Computed values

Pd14NiTe (Amm2) by r2SCAN -> states at the Fermi level 1.20 per eV per atom
ZnLa2Ge2 (C2/m) by r2SCAN -> states at the Fermi level 0.44 per eV per atom
MoTa (P2_1/m) by r2SCAN -> states at the Fermi level 0.53 per eV per atom
Ir3VHf4 (I4/mmm) by r2SCAN -> states at the Fermi level 0.60 per eV per atom
Ti4RhZn (P4/mmm) by r2SCAN -> states at the Fermi level 0.63 per eV per atom
Ag8Mg3Sr3 (Immm) by r2SCAN -> states at the Fermi level 0.38 per eV per atom
Sr2CaPt9 (R-3m) by r2SCAN -> states at the Fermi level 0.57 per eV per atom
Al2Ga2Ca (I4/mmm) by r2SCAN -> states at the Fermi level 0.31 per eV per atom
Yb5Pt2 (C2/c) by r2SCAN -> states at the Fermi level 0.87 per eV per atom
InPd6O8 (Fm-3m) by r2SCAN -> states at the Fermi level 0.44 per eV per atom
YGaSn (P3m1) by r2SCAN -> states at the Fermi level 0.049 per eV per atom
Ir3NiCo4 (C2/m) by r2SCAN -> states at the Fermi level 0.88 per eV per atom
KBa2Bi2O7 (I4mm) by r2SCAN -> states at the Fermi level 0.11 per eV per atom
Bi2Rh4La3Sb2 (P-3m1) by r2SCAN -> states at the Fermi level 0.49 per eV per atom
Sc4BiTe3 (Cmmm) by r2SCAN+rVV10 -> states at the Fermi level 0.64 per eV per atom
Ca8Mg2In (Imm2) by r2SCAN -> states at the Fermi level 0.88 per eV per atom
Sn3Co2Ti3 (P-62m) by r2SCAN -> states at the Fermi level 0.66 per eV per atom
Y6Ge3TeSe2 (C2/m) by r2SCAN+rVV10 -> states at the Fermi level 0.12 per eV per atom
AlPtRuMg (F-43m) by r2SCAN -> states at the Fermi level 0.29 per eV per atom
AuAgCa3 (Pm) by r2SCAN -> states at the Fermi level 0.57 per eV per atom
Y2CuZn7 (P-4m2) by r2SCAN -> states at the Fermi level 0.50 per eV per atom